Task: estimate the DFT (r2SCAN) result for BaCuCrF₆ (C2, no. 5).
Answer: computed band gap 0.8 eV

Task: estimate the r2SCAN + SOC result for C₃H₇FeN₂O₂S (P-1, no. 2).
Answer: orbital moments (spins along [1 0.68 0.42], Fe) 0.005 μB and orbital moments (spins along [1 −0.29 −0.30], Fe) 0.011 μB

Q: What does r2SCAN+U give for barium manganese tantalate (P-3m1, no. 164)?
A: The computed least direct gap is 2.70 eV.

Q: What does r2SCAN+rVV10 give for ThPoS (Pnma, no. 62)?
A: The energy above hull is 0.0 meV/atom, the cohesive energy is 5.73 eV/atom, the density is 9.54 g/cm³ and the formation energy with spin-orbit coupling is -1.709 eV/atom.

Q: What does PET-MAD-S 1.6+D3(BJ) (machine-learned potential) give for a sheet of InRhF₆ (C2/m, no. 12) (2-layer)?
A: The cleavage energy is 0.4 J/m².

Q: What does r2SCAN + SOC give for C₁₆H₆F₁₀N₂ (P-1, no. 2)?
A: The valence spin splitting is 0.00 meV, the valence spin splitting coefficient α is 0.00 eV Å, the conduction spin splitting is 0.00 meV and the conduction spin splitting coefficient α is 0.00 eV Å.

Q: What does DFT (r2SCAN) give for Sm₃DyHo₄ (Pmn2₁, no. 31) (remark: 4f levels left out)?
A: The computed band gap is 0.0 eV.

Task: estimate the DFT (LDA) result for a substitutional In impurity at the Nb site (InNb) in rhombohedral LN (R3c, no. 161) (1 of 8 replaced).
Answer: net spin moment of the cell 2 μB and largest spin moment on one atom 0.469 μB